Calculated properties

| Compound | Symmetry | Theory | Result |
|---|---|---|---|
| tetragonal CuPtZr | I4mm, #107 | r²SCAN | plasma frequency 4.34 eV; rms electron group velocity at E_F 5.61 ×10⁵ m/s; electrical resistivity times electron MFP 15.3 ×10⁻¹⁶ Ω m²; smallest principal plasma frequency 4.12 eV; largest principal value of ω_p 4.45 eV; ρλ product along the best axis 14.7 ×10⁻¹⁶ Ω m² |
| tetragonal InAuCuPt | I-4m2, #119 | r²SCAN | plasma frequency 7.35 eV; rms electron group velocity at E_F 11.0 ×10⁵ m/s; electrical resistivity times electron MFP 10.7 ×10⁻¹⁶ Ω m²; smallest principal plasma frequency 6.50 eV; largest principal value of ω_p 8.80 eV; ρλ product along the best axis 7.65 ×10⁻¹⁶ Ω m² |
| TiCoIrPt | Pmmm | r²SCAN | plasma frequency 4.28 eV; rms electron group velocity at E_F 4.87 ×10⁵ m/s; electrical resistivity times electron MFP 13.9 ×10⁻¹⁶ Ω m²; smallest principal plasma frequency 3.18 eV; largest principal value of ω_p 5.25 eV; ρλ product along the best axis 9.02 ×10⁻¹⁶ Ω m² |
| Ni3Pt2Ga2 | C2/m | r²SCAN | plasma frequency 4.48 eV; rms electron group velocity at E_F 4.02 ×10⁵ m/s; electrical resistivity times electron MFP 11.6 ×10⁻¹⁶ Ω m²; smallest principal plasma frequency 3.77 eV; largest principal value of ω_p 4.96 eV; ρλ product along the best axis 10.1 ×10⁻¹⁶ Ω m² |
| orthorhombic SnGaMg₆ | Amm2, #38 | r²SCAN | plasma frequency 6.24 eV; rms electron group velocity at E_F 9.70 ×10⁵ m/s; electrical resistivity times electron MFP 13.1 ×10⁻¹⁶ Ω m²; smallest principal plasma frequency 5.62 eV; largest principal value of ω_p 6.85 eV; ρλ product along the best axis 11.2 ×10⁻¹⁶ Ω m² |
| TiIr4Ga3 | Pmma | r²SCAN | plasma frequency 3.08 eV; rms electron group velocity at E_F 3.34 ×10⁵ m/s; electrical resistivity times electron MFP 22.4 ×10⁻¹⁶ Ω m²; smallest principal plasma frequency 1.43 eV; largest principal value of ω_p 3.81 eV; ρλ product along the best axis 14.3 ×10⁻¹⁶ Ω m² |
| MgZn4Al | F-43m | r²SCAN | plasma frequency 7.99 eV; rms electron group velocity at E_F 10.5 ×10⁵ m/s; electrical resistivity times electron MFP 8.60 ×10⁻¹⁶ Ω m² |
| tetragonal Pd₃MnLa₂P₄ | P-4m2, #115 | r²SCAN | plasma frequency 2.55 eV; rms electron group velocity at E_F 3.76 ×10⁵ m/s; electrical resistivity times electron MFP 32.7 ×10⁻¹⁶ Ω m²; smallest principal plasma frequency 1.79 eV; largest principal value of ω_p 2.85 eV; ρλ product along the best axis 27.8 ×10⁻¹⁶ Ω m² |
| rhombohedral InRhZr₆ | R-3, #148 | r²SCAN | plasma frequency 3.02 eV; rms electron group velocity at E_F 2.67 ×10⁵ m/s; electrical resistivity times electron MFP 15.8 ×10⁻¹⁶ Ω m²; smallest principal plasma frequency 2.80 eV; largest principal value of ω_p 3.12 eV; ρλ product along the best axis 15.1 ×10⁻¹⁶ Ω m² |
| trigonal CrBa₃Sb₂O₉ | P-3m1, #164 | r²SCAN+U | plasma frequency 1.92 eV; rms electron group velocity at E_F 5.12 ×10⁵ m/s; electrical resistivity times electron MFP 70.6 ×10⁻¹⁶ Ω m²; smallest principal plasma frequency 1.84 eV; largest principal value of ω_p 1.97 eV; ρλ product along the best axis 65.0 ×10⁻¹⁶ Ω m² |
| monoclinic Zn₈Au₃Y₃ | C2/m, #12 | r²SCAN | plasma frequency 3.70 eV; rms electron group velocity at E_F 4.55 ×10⁵ m/s; electrical resistivity times electron MFP 18.8 ×10⁻¹⁶ Ω m²; smallest principal plasma frequency 2.79 eV; largest principal value of ω_p 4.62 eV; ρλ product along the best axis 12.7 ×10⁻¹⁶ Ω m² |
| Y2InSe | Cmcm | r²SCAN+rVV10 | plasma frequency 3.05 eV; rms electron group velocity at E_F 4.41 ×10⁵ m/s; electrical resistivity times electron MFP 25.0 ×10⁻¹⁶ Ω m²; smallest principal plasma frequency 2.48 eV; largest principal value of ω_p 3.79 eV; ρλ product along the best axis 16.5 ×10⁻¹⁶ Ω m² |
| cubic Cr₃Nb₃N | Fd-3m, #227 | r²SCAN | plasma frequency 1.85 eV; rms electron group velocity at E_F 1.57 ×10⁵ m/s; electrical resistivity times electron MFP 26.5 ×10⁻¹⁶ Ω m²; degree of transport spin polarisation -3 % |
| monoclinic Sn₂Rh₄La₃ | C2/m, #12 | r²SCAN | plasma frequency 3.13 eV; rms electron group velocity at E_F 4.13 ×10⁵ m/s; electrical resistivity times electron MFP 22.4 ×10⁻¹⁶ Ω m²; smallest principal plasma frequency 2.11 eV; largest principal value of ω_p 4.27 eV; ρλ product along the best axis 13.2 ×10⁻¹⁶ Ω m² |
| Ba2AgAl3Ge4 | P-4m2 | r²SCAN | plasma frequency 4.21 eV; rms electron group velocity at E_F 8.47 ×10⁵ m/s; electrical resistivity times electron MFP 28.6 ×10⁻¹⁶ Ω m²; smallest principal plasma frequency 1.28 eV; largest principal value of ω_p 5.08 eV; ρλ product along the best axis 20.6 ×10⁻¹⁶ Ω m² |
| Pt2NiGe | I4/mcm | r²SCAN | plasma frequency 1.60 eV; rms electron group velocity at E_F 2.66 ×10⁵ m/s; electrical resistivity times electron MFP 55.9 ×10⁻¹⁶ Ω m²; smallest principal plasma frequency 1.33 eV; largest principal value of ω_p 1.72 eV; ρλ product along the best axis 47.6 ×10⁻¹⁶ Ω m² |
| La2Pt5B | I4mm | r²SCAN | plasma frequency 4.20 eV; rms electron group velocity at E_F 7.68 ×10⁵ m/s; electrical resistivity times electron MFP 22.2 ×10⁻¹⁶ Ω m²; smallest principal plasma frequency 2.42 eV; largest principal value of ω_p 4.86 eV; ρλ product along the best axis 16.9 ×10⁻¹⁶ Ω m² |
| AgPt2F11 | I4/mcm | r²SCAN | plasma frequency 0.43 eV; rms electron group velocity at E_F 0.44 ×10⁵ m/s; electrical resistivity times electron MFP 126 ×10⁻¹⁶ Ω m²; smallest principal plasma frequency 0.40 eV; largest principal value of ω_p 0.49 eV; ρλ product along the best axis 105 ×10⁻¹⁶ Ω m² |
| rhombohedral Zn₈PdY₃ | R3m, #160 | r²SCAN | plasma frequency 3.38 eV; rms electron group velocity at E_F 4.29 ×10⁵ m/s; electrical resistivity times electron MFP 19.3 ×10⁻¹⁶ Ω m²; smallest principal plasma frequency 3.16 eV; largest principal value of ω_p 3.48 eV; ρλ product along the best axis 18.0 ×10⁻¹⁶ Ω m² |
| Y2NiIrGa4 | Amm2 | r²SCAN | plasma frequency 3.92 eV; rms electron group velocity at E_F 4.82 ×10⁵ m/s; electrical resistivity times electron MFP 16.3 ×10⁻¹⁶ Ω m²; smallest principal plasma frequency 2.93 eV; largest principal value of ω_p 4.95 eV; ρλ product along the best axis 10.4 ×10⁻¹⁶ Ω m² |
| LaPt2Zn | R-3m | r²SCAN | plasma frequency 4.55 eV; rms electron group velocity at E_F 7.48 ×10⁵ m/s; electrical resistivity times electron MFP 18.8 ×10⁻¹⁶ Ω m²; smallest principal plasma frequency 3.29 eV; largest principal value of ω_p 5.06 eV; ρλ product along the best axis 15.7 ×10⁻¹⁶ Ω m² |
| monoclinic InCu₂Se₂S | Cc, #9 | r²SCAN | plasma frequency 2.65 eV; rms electron group velocity at E_F 3.51 ×10⁵ m/s; electrical resistivity times electron MFP 26.0 ×10⁻¹⁶ Ω m²; smallest principal plasma frequency 2.30 eV; largest principal value of ω_p 2.98 eV; ρλ product along the best axis 20.3 ×10⁻¹⁶ Ω m² |
| monoclinic TiHfC | C2/m, #12 | r²SCAN | plasma frequency 3.11 eV; rms electron group velocity at E_F 3.16 ×10⁵ m/s; electrical resistivity times electron MFP 17.0 ×10⁻¹⁶ Ω m²; smallest principal plasma frequency 2.40 eV; largest principal value of ω_p 3.55 eV; ρλ product along the best axis 12.8 ×10⁻¹⁶ Ω m² |
| La2FeAuN | P4/mmm | r²SCAN | plasma frequency 2.89 eV; rms electron group velocity at E_F 3.47 ×10⁵ m/s; electrical resistivity times electron MFP 22.4 ×10⁻¹⁶ Ω m²; smallest principal plasma frequency 2.85 eV; largest principal value of ω_p 2.98 eV; ρλ product along the best axis 22.2 ×10⁻¹⁶ Ω m² |
| Sc3NiAl3Sn2 | P-62m | r²SCAN | plasma frequency 3.27 eV; rms electron group velocity at E_F 3.56 ×10⁵ m/s; electrical resistivity times electron MFP 19.4 ×10⁻¹⁶ Ω m²; smallest principal plasma frequency 2.69 eV; largest principal value of ω_p 3.53 eV; ρλ product along the best axis 16.8 ×10⁻¹⁶ Ω m² |
| tetragonal SnMgTm | I4/mmm, #139 | r²SCAN | plasma frequency 3.11 eV; rms electron group velocity at E_F 5.51 ×10⁵ m/s; electrical resistivity times electron MFP 29.2 ×10⁻¹⁶ Ω m²; smallest principal plasma frequency 2.18 eV; largest principal value of ω_p 3.49 eV; ρλ product along the best axis 23.6 ×10⁻¹⁶ Ω m² |
| Ag3Bi2SnTe6 | C2/m | r²SCAN+rVV10 | plasma frequency 2.79 eV; rms electron group velocity at E_F 7.02 ×10⁵ m/s; electrical resistivity times electron MFP 45.4 ×10⁻¹⁶ Ω m²; smallest principal plasma frequency 2.56 eV; largest principal value of ω_p 3.14 eV; ρλ product along the best axis 37.1 ×10⁻¹⁶ Ω m² |
| cubic ZnPtGe | F-43m, #216 | r²SCAN | plasma frequency 7.93 eV; rms electron group velocity at E_F 10.3 ×10⁵ m/s; electrical resistivity times electron MFP 8.20 ×10⁻¹⁶ Ω m² |
| monoclinic RuCoS₄ | P2₁/c, #14 | r²SCAN | plasma frequency 0.84 eV; rms electron group velocity at E_F 2.47 ×10⁵ m/s; electrical resistivity times electron MFP 184 ×10⁻¹⁶ Ω m²; smallest principal plasma frequency 0.65 eV; largest principal value of ω_p 0.93 eV; ρλ product along the best axis 151 ×10⁻¹⁶ Ω m² |
| rhombohedral Co₂Ba₆ON₆ | R-3, #148 | r²SCAN | plasma frequency 0.78 eV; rms electron group velocity at E_F 1.26 ×10⁵ m/s; electrical resistivity times electron MFP 111 ×10⁻¹⁶ Ω m²; smallest principal plasma frequency 0.45 eV; largest principal value of ω_p 0.89 eV; ρλ product along the best axis 86.5 ×10⁻¹⁶ Ω m² |
| orthorhombic In₃Hf₂Mg₃ | Pmmm, #47 | r²SCAN | plasma frequency 4.45 eV; rms electron group velocity at E_F 6.74 ×10⁵ m/s; electrical resistivity times electron MFP 18.1 ×10⁻¹⁶ Ω m²; smallest principal plasma frequency 4.33 eV; largest principal value of ω_p 4.59 eV; ρλ product along the best axis 15.5 ×10⁻¹⁶ Ω m² |
| MgCoSb | P4/nmm | r²SCAN | plasma frequency 3.03 eV; rms electron group velocity at E_F 3.83 ×10⁵ m/s; electrical resistivity times electron MFP 21.4 ×10⁻¹⁶ Ω m²; smallest principal plasma frequency 1.42 eV; largest principal value of ω_p 3.57 eV; ρλ product along the best axis 15.9 ×10⁻¹⁶ Ω m² |